We ran r2SCAN with HSE06 band edges on $\mathrm{Cu_{Be}}$ in BeCN$_2$ (I-42d) (chemical potentials set by the host's decomposition products) and found that its defect formation energy at mid-gap is 1.36 eV.
When SrMgSn (P4/nmm) is calculated with DFT-r2SCAN, the formation enthalpy is -0.7 eV atom⁻¹.